Pa-3 PdAs2(100) on I4/m Ga2Te5(121) was studied in r²SCAN+rVV10, where its shortest distance across equals 2.42 Å and its interface dipole equals 0.02 eV.

P4/nmm TaMoN(001) on F-43m AlP(110) was studied in r²SCAN+rVV10, where its shortest distance across equals 2.65 Å and its interface dipole equals -2.17 eV.

P6$_3$/mmc AuSn(10$\bar{1}$1)/Amm2 La$_4$O$_4$Se$_3$(010) was studied in r²SCAN+rVV10, where its shortest distance across equals 2.52 Å and its interface dipole equals 1.53 eV.

Imma Zn$_2$SnO$_4$(001) [spinel (100)]/Pnma MoO$_3$(100) was studied in r²SCAN+rVV10, where its shortest distance across equals 2.07 Å.

Pnma PtSi(011)/I4/mmm K$_2$HgO$_2$(110) was studied in r²SCAN+rVV10, where its shortest distance across equals 1.59 Å and its interface dipole equals 2.52 eV.

Within r²SCAN+rVV10, Pm-3m YAg(100) on Fd-3m ZnCr2O4(100) is found to have a shortest distance across of 2.11 Å and an interface dipole of -1.88 eV.

Within r²SCAN+rVV10, Cmce CoGe$_2$(110)/Pnma Mg$_2$SiO$_4$(101) is found to have a shortest distance across of 1.90 Å and an interface dipole of 1.44 eV.

Within r²SCAN+rVV10, P6$_3$/mcm Ti$_5$Si$_3$(10$\bar{1}$0)/Imma Zn$_2$SnO$_4$(100) [spinel (110)] is found to have a shortest distance across of 1.89 Å and an interface dipole of -0.371 eV.

Within r²SCAN+rVV10, Cmcm ScGe(010)/Pnma LaLuO$_3$(100) is found to have a shortest distance across of 2.02 Å and an interface dipole of 0.42 eV.

Im-3m Mo(110) on Im-3 IrSb3(110) was studied in r²SCAN+rVV10, where its shortest distance across equals 2.62 Å.

Pnma TiSi(110)/Pca2$_1$ ZrO$_2$(110) was studied in r²SCAN+rVV10, where its shortest distance across equals 1.88 Å and its interface dipole equals 1.26 eV.

Fm$\bar{3}$m Al(111)/R$\bar{3}$m MgB$_9$N(0001) was studied in r²SCAN+rVV10, where its shortest distance across equals 2.33 Å and its interface dipole equals 0.215 eV.

Within r²SCAN+rVV10, Pm$\bar{3}$m HoTl(100)/P$\bar{4}$m2 AlInP$_2$(001) [zincblende (100)] is found to have a shortest distance across of 2.64 Å and an interface dipole of -0.13 eV.

Fm$\bar{3}$m Cu(100)/Pca2$_1$ ZrO$_2$(100) was studied in r²SCAN+rVV10, where its shortest distance across equals 2.01 Å and its interface dipole equals 0.17 eV.

Within r²SCAN+rVV10, P6$_3$/mmc Ti$_2$AlN(0001)/P4$_2$/ncm AuI(001) is found to have a shortest distance across of 3.38 Å and an interface dipole of 0.135 eV.

Within r²SCAN+rVV10, C2/m TaSb2(001) on I-42d AgAlSe2(101) is found to have a shortest distance across of 2.60 Å and an interface dipole of -1.05 eV.